At the r²SCAN+rVV10 level, BaCu2O2 (100) grown on CoCr2O4 (111), fit 2 shows a W_sep of 1.66 J m-2, a shortest distance across the interface of 1.80 Å and an interfacial dipole energy of -1.04 eV.
At the optB86b-vdW level, Pt4P3N5 [R3, #146] (remark: doubtful: it includes the strain energy of another functional's geometry) shows an enthalpy of formation of -0.10 eV atom⁻¹.
At the DFT (r2SCAN) level, Zr4LiS8 [F-43m, #216] shows an enthalpy of formation of -1.81 eV atom⁻¹.
According to DFT (r2SCAN), PtNi7 [Fm-3m, #225] has a spectral reflectance R(λ) at 450 nm of 71 %, a spectral reflectance R(λ) at 550 nm of 69 %, a spectral reflectance R(λ) at 633 nm of 69 % and a spectral reflectance R(λ) at 650 nm of 69 %.
At the r²SCAN+U+rVV10 level, Ba3Ni6V2O8(AsO4)4 [P1] shows a maximum magnetic moment on an individual atom of 1.70 μ_B, a spontaneous magnetization of 0.00 T and a min(E_non-FM) − EFM of -5 meV per magnetic atom.
At the MACE-MPA-0 (machine-learned potential) level, NaO2Br [C2/c, #15] shows a V/N of 16.8 A^3/atom.
According to hybrid DFT (HSE06), Mo2NbTa3 [P4/mmm, #123] has a V/N of 17.0 A^3/atom.
According to DFT (r2SCAN), Al3In2PdY3 [P-62m, #189] has a CIELAB lightness of 77, a CIELAB red-green coordinate a* of -2, a CIELAB yellow-blue coordinate b* of 2 and a C* of 3.
According to r²SCAN+rVV10 shifted to the HSE06 gap, C20H34N6NiO4 [P-1, #2] has a direct absorption onset at α = 1 μm⁻¹ of 3.02 eV, a calculated energy difference ΔE (absorption onset minus band gap) of 0.06 eV, a direct absorption onset at α = 10 μm⁻¹ of 5.67 eV, an α_direct at λ = 589 nm of 0.00 per μm and an ideal solar cell efficiency η (thickness L = 0.5 μm, direct absorption) of 1.0 %.
At the optPBE-vdW level, antiperovskite Sr3SnO [Pm-3m] (+1.6% uniaxial strain along [001]) shows a frequency of the lowest Γ-point optical mode (negative values denote imaginary frequencies) of 72.21 cm⁻¹.
At the DFT (PBEsol) level, PbCaSeO6 [P312, #149] shows a conduction-band effective mass of 0.38 m_0.
According to DFT (r2SCAN), Au2PdSr6N [P21/c, #14] has a Vzz at the N nucleus of 1.00 ×10²¹ V/m², a (Vxx − Vyy)/Vzz at the N site of 0.54, a N NQCC (absolute value) of 0.492 MHz and a highest ν_NQR(N) of 0.436 MHz.